DFT results

At the r²SCAN level, a Zr2Fe3Si(0001) slab (P6_3/mmc) (Zr termination above 3 Fe) shows a vacuum work function of 2.6 eV.

Experiment gives In2O3 (cubic, Ia-3) at ambient pressure an electron mass of 0.3 m_e. At the PBEsol+D3(BJ) level, indium sesquioxide (C2/m) (under an applied pressure of 10 GPa) shows a conduction-band effective mass of 0.14 m_0.

According to r2SCAN+rVV10 shifted to the HSE06 gap, Tl2SmTbS4 (P2/m) (remark: 4f levels left out) has a calculated onset energy in excess of the band gap Eg of 0.96 eV, a direct-transition absorption onset at α = 10 × 10⁴ cm⁻¹ of 3.75 eV, a coefficient of direct absorption for 589 nm light of 0.00 per μm and an ideal solar cell efficiency for a 0.5 μm thick absorber with direct absorption only of 2.5 %.

At the r²SCAN level, BaIr2BP (I4mm) shows a calculated electronic band gap Eg with SOC included of 0.00 eV.

At the r²SCAN level, a dilute Ba impurity in pentatitanium trisilicide (P6_3/mcm) (remark: it replaces Ti) shows a solution energy at the solubility limit of 4.39 eV and a volume difference relative to the pure host of 16.8 Å³ per solute atom.

According to HSE06, BiRuO4 (C2/c) has a HSE06 mean altermagnetic band splitting of 0.143 eV.

According to mBJ, ScInO3 (R3c) has a calculated VBM–CBM gap of 4.7 eV.

At the r2SCAN+SOC level, Ta3Mo4 (I4/mmm) (remark: doubtful: it includes the strain energy of another functional's geometry) shows a heat of formation of -0.2 eV/atom.

At the r2SCAN+U level, ferric selenite (P6_3/m) (for T = 300 K) shows an intragrain lattice thermal conductivity along a for a grain size of 100 nm of 1.2 W/mK, a phonon thermal conductivity in the b direction inside one 100 nm grain of 1.2 W/mK and a lattice thermal conductivity κL of an individual 100 nm crystallite along the c axis of 4.3 W/mK.

At the r2SCAN+rVV10 level, Sn3Te2Se (Immm) shows an elastic modulus c44 of 16.4 GPa, an elastic modulus c55 of 66.2 GPa and an elastic modulus c66 of 18.4 GPa.

According to HSE06, oxygen on the nitrogen site (O_{N}) in Zn4P6N12S (I-43m) has a trap level Et − Ev (1+/1−) of 4.10 eV and a trap depth Ec − Et (1+/1−) of 1.73 eV.

According to r²SCAN, a Zr2TiInN(100) slab (P4/mmm) (ZrIn termination above ZrTiN) has a vacuum work function of 3.9 eV.